DFT results

Within r2SCAN, N5 Si1 Th2 Y1 (Ccce) is found to have a net magnetic moment of 0.00 μB/formula unit.
Co1 Ir1 Ta10 (C2/m) was studied in HSE06 (remark: another spin order may be lower), where its total spin moment equals 0.65 μB per formula unit.
La2Fe17C2 (C2/m) was studied in r2SCAN, where its total magnetic moment equals 41.44 μB per formula unit.
Within r²SCAN+U, Cl2 Cr1 F1 K1 (P4/mmm) is found to have a total magnetization of 0.00 μB per formula unit.
Within r2SCAN, Cd2Zn2Te3Se (C2) is found to have a magnetic moment of 0.00 μB/formula unit.
C4 Si4 Sn1 V1 (P3m1) was studied in PBEsol (remark: another spin order may be lower), where its net moment per formula unit equals 2.12 μB.
Within r²SCAN+rVV10, As4 Si1 V4 (P2_1/m) is found to have a magnetic moment per formula unit of 0.03 μB.
Mn3Ti5N5 (P4/mmm) was studied in r2SCAN, where its total magnetic moment per formula unit equals 0.00 μB.
Within r2SCAN, gamma'-MoC (P6_3/mmc) is found to have a net magnetic moment of 0.00 μB/formula unit.
Within vdW-DF2, MnFeCoPt (Pmm2) is found to have a total spin moment of 0.00 μB per formula unit.
Within r2SCAN, Au1 Ni8 Sc3 (R3m) is found to have a magnetic moment per formula unit of 0.73 μB.
Pt2MoO4 (C2/c) was studied in r2SCAN, where its net moment per formula unit equals 0.00 μB.
Ba1 K2 Mg1 Pt1 (P4/nmm) was studied in r2SCAN, where its magnetic moment equals 0.00 μB/formula unit.
Ba4 In10 Sn13 (I-43m) was studied in r2SCAN, where its total spin moment equals 0.00 μB/formula unit.
Within r2SCAN, Al1 Cu1 La1 Li1 (F-43m) is found to have a total magnetic moment of 0.00 μB per formula unit.
Within r²SCAN+U, Nd4 Ni4 O11 (P-1) (remark: 4f moments left out) is found to have a magnetic moment of 4.00 μB per formula unit.
Within r²SCAN+D3(BJ), S8 Ta2 V1 Zr1 (P2/m) (remark: another spin order may be lower) is found to have a magnetic moment of 2.00 μB/formula unit.
Au1 N2 Re1 (P4_2/mmc) was studied in r2SCAN, where its net magnetic moment equals 0.00 μB per formula unit.
Within r2SCAN, Cu8 O40 Sb1 Ti15 (P1) (remark: the magnetic order is undecided) is found to have a magnetic moment per formula unit of 5.00 μB.
Cs2LiOsC6N6 (Fm-3m) was studied in PBEsol+SOC (remark: doubtful: the run may have ended in a false, metastable or unconverged electronic or spin state), where its total spin moment equals 0.42 μB/formula unit.
Within r²SCAN+U, Ac2 Mn1 O6 Pd1 (R-3) is found to have a magnetic moment per formula unit of 0.00 μB.
Within r2SCAN, BaInAlSi (Amm2) is found to have a total magnetic moment of 0.00 μB/formula unit.
Al1 Co2 Ge1 Mn2 Ti2 (P-4m2) was studied in PBEsol (remark: another spin order may be lower), where its magnetic moment equals 0.81 μB/formula unit.
Within HSE06, Cd1 Ge2 Mg1 P4 (I-4) is found to have a total magnetization of 0.00 μB per formula unit.
K4NiCo2O6 (C2/m) was studied in r2SCAN, where its total magnetic moment equals 0.00 μB/formula unit.
Within r2SCAN, Ca4 Ir1 Li3 N4 (Pmmm) is found to have a magnetic moment of 0.00 μB/formula unit.
Am1 Cu1 O2 (R-3m) was studied in r²SCAN+U, where its net moment per formula unit equals 0.00 μB.
Within r2SCAN, Li1 Pd2 Zr2 (I4/mmm) is found to have a magnetic moment of 0.00 μB per formula unit.
Cu2 O10 P2 U1 (C2/m) was studied in HSE03, where its magnetic moment equals 0.00 μB/formula unit.
Within LDA, C12H16Cl2CuN4O8 (P-1) is found to have a net magnetic moment of 0.00 μB/formula unit.
F8 K3 Mn2 Na1 (P-3m1) was studied in PBE+U (remark: another spin order may be lower), where its magnetic moment equals 10.00 μB per formula unit.
Co1 Ge2 Pr1 (Cmcm) was studied in r²SCAN+rVV10 (remark: 4f moments left out), where its magnetic moment equals 0.00 μB per formula unit.